compound, space group, theory, result
BaSnO₃(100) [Pm3̄m] on a CaO(100) [Fm3̄m] substrate, -, r2SCAN+rVV10, work of separation per unit area 1.45 J m⁻²; shortest interatomic distance across the interface 2.09 Å; interface dipole 1.24 eV
ScTi₄N₆, "Cmcm, No. 63", r²SCAN, elastic shear modulus 158 GPa; elastic modulus (E) 389 GPa; Poisson's ratio 0.24; ρ_calc 4.80 g/cm3; inverse volume compressibility 242 GPa; universal anisotropic index 0.23